At the DFT-r2SCAN level, Ca3NpHf2N6 (C2/m) shows an energy above the convex hull of 18 meV atom⁻¹, an energy of cohesion of 6.04 eV per atom, a density of states at the Fermi energy of 0.09 per eV per atom, a Sommerfeld parameter γ from the bare DOS at EF of 2.5 mJ/(mol K²), a mass per unit volume of 8.06 g cm⁻³ and a formation energy with SOC of -1.705 eV per atom.
According to DFT-r2SCAN, Nb2Pd4Pt (C2/m) has an energy above the convex hull of 63 meV atom⁻¹, an energy of cohesion of 5.46 eV per atom, a density of states at the Fermi energy of 0.76 per eV per atom, a Sommerfeld parameter γ from the bare DOS at EF of 12.46 mJ/(mol K²), a mass per unit volume of 12.3 g cm⁻³ and a formation energy with SOC of -0.463 eV per atom.
According to DFT-r2SCAN, NaMnAs (P4/nmm) has a phonon contribution to the entropy (T = 50 K) of 9.0 J/(mol K), a phonon contribution to the entropy (T = 100 K) of 33.6 J/(mol K), a phonon contribution to the entropy (T = 200 K) of 75.0 J/(mol K), a phonon contribution to the entropy (T = 298 K) of 102.6 J/(mol K), a phonon contribution to the entropy (T = 600 K) of 153.6 J/(mol K) and a phonon contribution to the entropy (T = 1000 K) of 191.4 J/(mol K).
At the PBEsol+DMFT level, NbPtGe(11-20) (P-6m2) (t_film = 6.5 Å) shows a Sommerfeld coefficient γ of 9.666 mJ/(mol K²).